Computed values

Calculations on a (10-11)-oriented surface of V<sub>2</sub>CP MAX phase (V-terminated, with C beneath) with r2SCAN yield a work function of 3.38 eV.
With optB88-vdW, we obtain for a (11-20)-oriented surface of V<sub>4</sub>N<sub>2</sub>PAs in No. 187 (6.0 Å thick film) a work function of 4.75 eV.